Computed values

Task: estimate the DFT-r2SCAN result for TiMnPt2Ga2 in P-3m1.
Answer: zz component of the Ti electric-field-gradient tensor in its principal axis system -5.29 ×10²¹ V/m², Ti quadrupolar asymmetry parameter ηQ 0.00, Ti quadrupolar coupling magnitude 31.6 MHz, highest zero-field quadrupole resonance frequency of the Ti nuclei 6.78 MHz, zz component of the Mn electric-field-gradient tensor in its principal axis system -2.69 ×10²¹ V/m² and Mn quadrupolar asymmetry parameter ηQ 0.00

Q: What does DFT-r2SCAN give for LiSr3NbO6 in R-3c?
A: The zz component of the O electric-field-gradient tensor in its principal axis system is -1.10 ×10²¹ V/m², the O quadrupolar asymmetry parameter ηQ is 0.27, the O quadrupolar coupling magnitude is 0.679 MHz and the highest zero-field quadrupole resonance frequency of the O nuclei is 0.201 MHz.

Q: What does DFT-r2SCAN give for ZrTa₄Ru₅ in P4/mmm, No. 123?
A: The zz component of the Zr electric-field-gradient tensor in its principal axis system is -5.28 ×10²¹ V/m², the Zr quadrupolar asymmetry parameter ηQ is 0.00, the Zr quadrupolar coupling magnitude is 22.5 MHz and the highest zero-field quadrupole resonance frequency of the Zr nuclei is 6.74 MHz.

Q: What does DFT-r2SCAN give for Sc₆Rh₂O in P2₁/c, No. 14?
A: The zz component of the Rh electric-field-gradient tensor in its principal axis system is 14.8 ×10²¹ V/m², the Rh quadrupolar asymmetry parameter ηQ is 0.06, the zz component of the O electric-field-gradient tensor in its principal axis system is -1.07 ×10²¹ V/m², the O quadrupolar asymmetry parameter ηQ is 0.37, the O quadrupolar coupling magnitude is 0.660 MHz and the highest zero-field quadrupole resonance frequency of the O nuclei is 0.193 MHz.

Q: What does r²SCAN+rVV10 give for Ba2TeSe in R-3m?
A: The zz component of the Ba electric-field-gradient tensor in its principal axis system is 0.26 ×10²¹ V/m², the Ba quadrupolar asymmetry parameter ηQ is 0.00, the Ba quadrupolar coupling magnitude is 1.50 MHz, the highest zero-field quadrupole resonance frequency of the Ba nuclei is 0.751 MHz, the zz component of the Te electric-field-gradient tensor in its principal axis system is 2.44 ×10²¹ V/m² and the Te quadrupolar asymmetry parameter ηQ is 0.00.

Q: What does r²SCAN+rVV10 give for C15H10BF2N3O2 in P-1?
A: The zz component of the B electric-field-gradient tensor in its principal axis system is 0.24 ×10²¹ V/m², the B quadrupolar asymmetry parameter ηQ is 0.75, the B quadrupolar coupling magnitude is 0.233 MHz and the highest zero-field quadrupole resonance frequency of the B nuclei is 0.127 MHz.

Task: estimate the DFT-r2SCAN result for Ba6PdPtIn in P312.
Answer: zz component of the Ba electric-field-gradient tensor in its principal axis system 8.24 ×10²¹ V/m², Ba quadrupolar asymmetry parameter ηQ 0.78, Ba quadrupolar coupling magnitude 47.0 MHz, highest zero-field quadrupole resonance frequency of the Ba nuclei 25.8 MHz, zz component of the Pd electric-field-gradient tensor in its principal axis system -0.82 ×10²¹ V/m² and Pd quadrupolar asymmetry parameter ηQ 0.00

Task: estimate the r²SCAN+rVV10 result for C₁₆H₁₄N₄NiO₆S₄ in P-1, No. 2.
Answer: zz component of the Ni electric-field-gradient tensor in its principal axis system -12.9 ×10²¹ V/m², Ni quadrupolar asymmetry parameter ηQ 0.07, Ni quadrupolar coupling magnitude 50.5 MHz and highest zero-field quadrupole resonance frequency of the Ni nuclei 25.3 MHz

Q: What does r²SCAN+U+rVV10 give for InSnVF₆ in P1, No. 1?
A: The zz component of the In electric-field-gradient tensor in its principal axis system is -4.93 ×10²¹ V/m², the In quadrupolar asymmetry parameter ηQ is 0.18, the In quadrupolar coupling magnitude is 92.1 MHz, the highest zero-field quadrupole resonance frequency of the In nuclei is 15.3 MHz, the zz component of the Sn electric-field-gradient tensor in its principal axis system is -16.2 ×10²¹ V/m² and the Sn quadrupolar asymmetry parameter ηQ is 0.20.

Task: estimate the r²SCAN+U+rVV10 result for AgMnScBr₆ in P-31c, No. 163.
Answer: zz component of the Ag electric-field-gradient tensor in its principal axis system -0.79 ×10²¹ V/m², Ag quadrupolar asymmetry parameter ηQ 0.00, zz component of the Mn electric-field-gradient tensor in its principal axis system 0.146 ×10²¹ V/m², Mn quadrupolar asymmetry parameter ηQ 0.00, Mn quadrupolar coupling magnitude 1.17 MHz and highest zero-field quadrupole resonance frequency of the Mn nuclei 0.350 MHz

Task: estimate the r²SCAN+rVV10 result for (NH₄)₂ZnF₄ in P2₁/c, No. 14.
Answer: zz component of the N electric-field-gradient tensor in its principal axis system 0.40 ×10²¹ V/m², N quadrupolar asymmetry parameter ηQ 0.96, N quadrupolar coupling magnitude 0.197 MHz, highest zero-field quadrupole resonance frequency of the N nuclei 0.195 MHz, zz component of the Zn electric-field-gradient tensor in its principal axis system -1.44 ×10²¹ V/m² and Zn quadrupolar asymmetry parameter ηQ 0.33

Q: What does r²SCAN+U+rVV10 give for CsAgCoCl4 in P21/m?
A: The zz component of the Co electric-field-gradient tensor in its principal axis system is -0.23 ×10²¹ V/m², the Co quadrupolar asymmetry parameter ηQ is 0.08, the Co quadrupolar coupling magnitude is 2.34 MHz and the highest zero-field quadrupole resonance frequency of the Co nuclei is 0.501 MHz.

Q: What does DFT-r2SCAN give for Sc₂HfNiIr₂Al₃ in Amm2, No. 38?
A: The zz component of the Ni electric-field-gradient tensor in its principal axis system is 2.79 ×10²¹ V/m², the Ni quadrupolar asymmetry parameter ηQ is 0.40, the Ni quadrupolar coupling magnitude is 10.9 MHz and the highest zero-field quadrupole resonance frequency of the Ni nuclei is 5.62 MHz.

Task: estimate the r²SCAN+rVV10 result for C₅H₉NO₂PbS in P2₁, No. 4.
Answer: zz component of the S electric-field-gradient tensor in its principal axis system 17.4 ×10²¹ V/m², S quadrupolar asymmetry parameter ηQ 0.20, S quadrupolar coupling magnitude 29.2 MHz and highest zero-field quadrupole resonance frequency of the S nuclei 14.7 MHz

Task: estimate the r²SCAN+rVV10 result for K₂MgPu₂Se₆ in C2/m, No. 12.
Answer: zz component of the K electric-field-gradient tensor in its principal axis system -1.49 ×10²¹ V/m², K quadrupolar asymmetry parameter ηQ 0.01, K quadrupolar coupling magnitude 2.18 MHz, highest zero-field quadrupole resonance frequency of the K nuclei 1.09 MHz, zz component of the Mg electric-field-gradient tensor in its principal axis system -0.24 ×10²¹ V/m² and Mg quadrupolar asymmetry parameter ηQ 0.12

Task: estimate the DFT-r2SCAN result for Y₂AuZn in P4/mmm, No. 123.
Answer: zz component of the Y electric-field-gradient tensor in its principal axis system 0.74 ×10²¹ V/m², Y quadrupolar asymmetry parameter ηQ 0.00, zz component of the Zn electric-field-gradient tensor in its principal axis system 2.41 ×10²¹ V/m², Zn quadrupolar asymmetry parameter ηQ 0.00, Zn quadrupolar coupling magnitude 7.12 MHz and highest zero-field quadrupole resonance frequency of the Zn nuclei 2.14 MHz